First-principles data

| Crystal | Symmetry | System | Theory | Average nearest-neighbor distance [Å] | Shortest C–neighbor distance in the first coordination shell [Å] | First-shell C bond distance (max.) [Å] |
|---|---|---|---|---|---|---|
| monoclinic ordered Si₁.₅Ge₀.₅C | Cm, monoclinic | (001)-plane biaxial strain: +1.5%, cell clamped out of plane | GGA-PBEsol | 1.990 | 1.892 | 2.062 |